DFT results

rhombohedral In3Al (R-3m, No. 166) by r²SCAN => nearest neighbours (In–Al) 3.06 Å, nearest neighbours (In–In) 3.24 Å
tetragonal FeRh3 (I4/mmm, No. 139) by r²SCAN => nearest neighbours (Fe–Rh) 2.67 Å, nearest neighbours (Rh–Rh) 2.67 Å
orthorhombic magnesium aluminum oxide (Imma, No. 74) by r²SCAN => nearest neighbours (Al–O) 1.78 Å, nearest neighbours (Mg–O) 2.01 Å
cubic silver trifluoride (Im-3, No. 204) by r²SCAN => nearest neighbours (Ag–F) 2.04 Å
tetragonal Yb2InGe2 (P4/mbm, No. 127) by r²SCAN => nearest neighbours (Ge–Ge) 2.50 Å, nearest neighbours (In–Ge) 2.89 Å, nearest neighbours (Yb–Ge) 2.99 Å
monoclinic Y2SnS4 (C2/m, No. 12) by r2SCAN+rVV10 => nearest neighbours (Y–S) 2.67 Å, nearest neighbours (Sn–S) 2.86 Å
triclinic K2Cu(SeO4)2 (P-1, No. 2) by r2SCAN+U => nearest neighbours (Se–O) 1.63 Å, nearest neighbours (Cu–O) 1.94 Å, nearest neighbours (K–O) 2.69 Å
rhombohedral Y3Pd8Ag (R3m, No. 160) by r²SCAN => nearest neighbours (Pd–Pd) 2.65 Å, nearest neighbours (Y–Pd) 2.98 Å, nearest neighbours (Pd–Ag) 3.04 Å
hexagonal Tb5Tl3 (P6_3/mcm, No. 193) by r²SCAN => nearest neighbours (Tb–Tl) 3.15 Å
Rb2MnF6 (Fm-3m) by r2SCAN+U => nearest neighbours (Mn–F) 1.81 Å, nearest neighbours (Rb–F) 3.01 Å
In7Sn3Bi2 (P2/m) by r²SCAN => nearest neighbours (In–In) 3.00 Å, nearest neighbours (In–Sn) 3.08 Å, nearest neighbours (In–Bi) 3.12 Å, nearest neighbours (Sn–Sn) 3.24 Å
BaInPbH (P3m1) by r2SCAN+rVV10 => nearest neighbours (In–H) 1.92 Å, nearest neighbours (Ba–H) 2.81 Å, nearest neighbours (In–Pb) 2.91 Å
orthorhombic Zn2Ga3Al (Cmmm, No. 65) by r²SCAN => nearest neighbours (Zn–Zn) 2.54 Å, nearest neighbours (Ga–Ga) 2.57 Å, nearest neighbours (Zn–Al) 2.59 Å
orthorhombic InBi3 (C222, No. 21) by r2SCAN+rVV10 => nearest neighbours (In–Bi) 3.12 Å, nearest neighbours (Bi–Bi) 3.25 Å
monoclinic Rb2BaP2O6 (C2/m, No. 12) by r²SCAN => nearest neighbours (P–O) 1.53 Å, nearest neighbours (Ba–O) 2.65 Å, nearest neighbours (Rb–O) 3.00 Å
orthorhombic RbAgAc2F8 (Pmmm, No. 47) by r²SCAN => nearest neighbours (Ac–F) 2.51 Å, nearest neighbours (Ag–F) 2.62 Å, nearest neighbours (Rb–F) 2.75 Å
triclinic C10H16Cl4N6Pd (P-1, No. 2) by r2SCAN+rVV10 => nearest neighbours (N–H) 1.01 Å, nearest neighbours (C–H) 1.08 Å, nearest neighbours (C–N) 1.34 Å, nearest neighbours (H–Cl) 2.30 Å, nearest neighbours (Pd–Cl) 2.31 Å
orthorhombic Sr4TaVO8 (Cmmm, No. 65) by r2SCAN+U => nearest neighbours (Ta–O) 1.96 Å, nearest neighbours (V–O) 2.00 Å, nearest neighbours (Sr–O) 2.43 Å
RbTlZrBr6 (P-31c) by r2SCAN+rVV10 => nearest neighbours (Zr–Br) 2.63 Å, nearest neighbours (Tl–Br) 3.28 Å, nearest neighbours (Rb–Br) 3.37 Å
monoclinic Ba4PtN (C2/m, No. 12) by r2SCAN+rVV10 => nearest neighbours (Ba–N) 2.71 Å, nearest neighbours (Ba–Pt) 3.00 Å
tetragonal Y2Rh5Ga2Bi (P4/mbm, No. 127) by r²SCAN => nearest neighbours (Rh–Ga) 2.47 Å, nearest neighbours (Y–Ga) 2.82 Å, nearest neighbours (Rh–Bi) 2.86 Å
triclinic CaPdVO5 (P-1, No. 2) by r²SCAN => nearest neighbours (V–O) 1.67 Å, nearest neighbours (Pd–O) 1.89 Å, nearest neighbours (Ca–O) 2.32 Å
monoclinic Cs2MgBr4 (P2_1/m, No. 11) by r2SCAN+rVV10 => nearest neighbours (Mg–Br) 2.47 Å, nearest neighbours (Cs–Br) 3.53 Å
monoclinic Ir2SnP (P2_1/c, No. 14) by r²SCAN => nearest neighbours (Ir–P) 2.25 Å, nearest neighbours (Ir–Sn) 2.67 Å
BaTaN2 (Cmce) by r²SCAN => nearest neighbours (Ta–N) 1.95 Å, nearest neighbours (Ba–N) 2.71 Å
monoclinic LiTlPbF4 (P2_1/m, No. 11) by r²SCAN => nearest neighbours (Li–F) 1.82 Å, nearest neighbours (Pb–F) 2.39 Å, nearest neighbours (Tl–F) 2.61 Å
cubic Fr3MoF6 (Fm-3m, No. 225) by r2SCAN+U => nearest neighbours (Mo–F) 2.06 Å, nearest neighbours (Fr–F) 2.86 Å
K2HfBr2Cl4 (C2/m) by r2SCAN+rVV10 => nearest neighbours (Hf–Cl) 2.45 Å, nearest neighbours (Hf–Br) 2.62 Å, nearest neighbours (K–Cl) 3.26 Å
hexagonal Zr6RhBi2 (P-62m, No. 189) by r²SCAN => nearest neighbours (Zr–Rh) 2.68 Å, nearest neighbours (Zr–Bi) 3.06 Å
pyrite-type manganese diselenide (Pa-3, No. 205) by r²SCAN => nearest neighbours (Se–Se) 2.39 Å, nearest neighbours (Mn–Se) 2.70 Å
orthorhombic LiFeSe4O10 (Pnc2, No. 30) by r2SCAN+U => nearest neighbours (Se–O) 1.65 Å, nearest neighbours (Fe–O) 2.01 Å, nearest neighbours (Li–O) 2.10 Å
monoclinic La2Mg3Zn2 (C2/m, No. 12) by r²SCAN => nearest neighbours (Zn–Zn) 2.46 Å, nearest neighbours (Mg–Zn) 2.71 Å, nearest neighbours (La–Zn) 3.01 Å